## cubic niobium stannide
r2SCAN results
unit cell volume: 149.1 Å³
number of atoms in the cell: 8

## sodium hydrogen fluoride (NaHF₂) (No. 58)
PBEsol results
unit cell volume (Z = 2): 90.03 Å³

## Ru2Sb3 (R-3c)
PBEsol results
unit cell volume (hexagonal axes): 636.6 Å³
number of atoms in the cell: 30

## Pd4Te (P-421c)
HSE06 results
unit cell volume (10 atoms): 170.4 Å³

## AlSbO3 (R-3)
rev-vdW-DF2 results
unit cell volume (hexagonal axes): 428.7 Å³
number of formula units Z: 6

## GeBiSbTe4 (R-3m)
rVV10 results
unit cell volume (hexagonal axes): 1396 Å³
number of formula units Z: 6

## T′-La₂PdO₄ (No. 139)
PBE results
unit cell volume: 209.8 Å³
number of atoms in the cell: 14

## Pb2SnZnS4 (Pm)
HSE06 results
unit cell volume: 230.0 Å³
number of formula units Z: 1

## lutetium scandium oxide (LuScO₃) (No. 194)
HSE06 results
unit cell volume (10 atoms): 132.4 Å³
volume per atom: 13.24 Å³

## Eu₃Be₃AsP₂ (No. 189)
r2SCAN results
unit cell volume (9 atoms): 166.3 Å³
volume per atom: 18.48 Å³

## Sc₄S₄TeSe (No. 12)
HSE06 results
unit cell volume (20 atoms): 479.4 Å³

## Fe₄CoRh (No. 156)
r2SCAN results
unit cell volume: 73.02 Å³
number of atoms in the cell: 6

## K₃RbSeTe (No. 160)
PBEsol results
unit cell volume (hexagonal axes): 750.3 Å³
number of formula units Z: 3

## VMn (No. 221)
r2SCAN results
unit cell volume: 23.30 Å³
number of atoms in the cell: 2

## Sr₂Cu₄AuSb₃ (No. 115)
r2SCAN results
unit cell volume: 215.5 Å³
number of formula units Z: 1

## Pd₃CuIn₂ (No. 123)
PET-OMat-S (machine-learned potential) results
unit cell volume: 99.21 Å³
number of atoms in the cell: 6

## Sr2Co3O5 (Immm)
rigid-ion Morse (force field) results
unit cell volume: 261.5 Å³
number of formula units Z: 2
volume per atom: 13.08 Å³

## KNi3Sn5 (P6/mmm)
PBE results
unit cell volume: 224.2 Å³
number of formula units Z: 1
volume per atom: 24.91 Å³

## Cu2ZnGeSe4 (I-4)
PET-MAD-S 1.6 (machine-learned potential) results
unit cell volume: 349.5 Å³
number of formula units Z: 2

## Y₅Bi₄Se (No. 87)
r²SCAN+rVV10 results
unit cell volume: 593.6 Å³
number of formula units Z: 2

## aluminium arsenite (AlAsO₃) (No. 62)
r2SCAN results
unit cell volume (20 atoms): 196.8 Å³

## Co₆BSiGe (No. 174)
PBEsol results
unit cell volume: 90.52 Å³
number of formula units Z: 1

## NaCl-type barium monotelluride
r2SCAN results
unit cell volume (Z = 4): 352.2 Å³
volume per atom: 44.03 Å³

## CeFeGa₂ (No. 63)
PBEsol results
unit cell volume: 279.8 Å³
number of atoms in the cell: 16
volume per atom: 17.49 Å³

## Pd2Al (Pnma)
LDA results
unit cell volume: 165.1 Å³
number of formula units Z: 4

## Cr₄MoN₃ (No. 194)
PET-OMat-S (machine-learned potential) results
remark: not the ground state
unit cell volume (16 atoms): 160.7 Å³

## In₃SbSe₂ (No. 69)
r2SCAN results
unit cell volume (24 atoms): 628.8 Å³

## Nb2MnPd9 (P4/mmm)
PBEsol results
unit cell volume: 177.8 Å³
number of formula units Z: 1

## TiSn3S7Te (P3m1)
rev-vdW-DF2 results
unit cell volume (Z = 1): 277.0 Å³
volume per atom: 23.09 Å³

## Ag2ZnIn2 (C2/c)
r2SCAN results
unit cell volume (Z = 4): 394.4 Å³
volume per atom: 19.72 Å³

## Ga3AlPAs3 (Pmm2)
PBEsol results
unit cell volume: 176.4 Å³
number of atoms in the cell: 8
volume per atom: 22.05 Å³

## rubidium lanthanum tantalate (RbLaTa₂O₇) (No. 123)
r2SCAN results
unit cell volume (11 atoms): 168.8 Å³